Calculated properties

crystal	symmetry	functional	result
As3Se2	R-3m	r2SCAN+rVV10	energy above hull (E_hull) 70 meV per atom; E_coh per atom 2.94 eV atom⁻¹; D(EF) 0.41 per eV per atom; bare linear specific-heat coefficient γb 4.80 mJ/(mol K²); calculated density 5.66 g/cm3
Bi2Ta6O19	P63/mcm	r2SCAN meta-GGA	energy above hull (E_hull) 37 meV per atom; E_coh per atom 6.59 eV atom⁻¹; D(EF) 0.011 per eV per atom; bare linear specific-heat coefficient γb 0.8 mJ/(mol K²); calculated density 8.65 g/cm3; formation energy per atom including spin-orbit coupling -2.609 eV atom⁻¹
Ir2Ga	Cmc21	r2SCAN meta-GGA	energy above hull (E_hull) 46 meV per atom; E_coh per atom 5.94 eV atom⁻¹; D(EF) 0.79 per eV per atom; bare linear specific-heat coefficient γb 5.61 mJ/(mol K²); calculated density 17.78 g/cm3; formation energy per atom including spin-orbit coupling -0.236 eV atom⁻¹
MnNi5	P-62m	r2SCAN meta-GGA	energy above hull (E_hull) 61 meV per atom; E_coh per atom 4.49 eV atom⁻¹; D(EF) 0.93 per eV per atom; bare linear specific-heat coefficient γb 13.20 mJ/(mol K²); calculated density 8.78 g/cm3
Ba2Ca4N	I4/mmm	r2SCAN meta-GGA	energy above hull (E_hull) 62 meV per atom; E_coh per atom 2.78 eV atom⁻¹; D(EF) 0.59 per eV per atom; bare linear specific-heat coefficient γb 9.66 mJ/(mol K²); calculated density 2.55 g/cm3
Sr2Cu2Si	C2/c	r2SCAN meta-GGA	energy above hull (E_hull) 73 meV per atom; E_coh per atom 3.43 eV atom⁻¹; D(EF) 0.22 per eV per atom; bare linear specific-heat coefficient γb 2.60 mJ/(mol K²); calculated density 4.82 g/cm3
Ba6In2N	Fm-3m	r2SCAN meta-GGA	energy above hull (E_hull) 1 meV per atom; E_coh per atom 2.92 eV atom⁻¹; D(EF) 0.65 per eV per atom; bare linear specific-heat coefficient γb 13.86 mJ/(mol K²); calculated density 4.89 g/cm3
Ni2VGe	P21/m	r2SCAN meta-GGA	energy above hull (E_hull) 95 meV per atom; E_coh per atom 4.70 eV atom⁻¹; D(EF) 0.63 per eV per atom; bare linear specific-heat coefficient γb 5.96 mJ/(mol K²); calculated density 8.12 g/cm3